DyRu₂Si₂ in I4/mmm, tetragonal
functional: r2SCAN
superconducting temperature at other mu star without 4f moments (0.10): 0.00 K
superconducting temperature at other mu star without 4f moments (0.16): 0.00 K